First-principles data

1. NiAuPd3Al (P-6m2, hexagonal), in the NiAuPd3In lattice: PBEsol+DMFT long-time d-shell moment in the paramagnet (maximum over sites) 0.362 Bohr magnetons, max. instantaneous d moment 1.018 Bohr magnetons
2. FePt2Pd (Pmmm, orthorhombic): PBEsol+DMFT long-time d-shell moment in the paramagnet (maximum over sites) 2.733 Bohr magnetons, max. instantaneous d moment 2.920 Bohr magnetons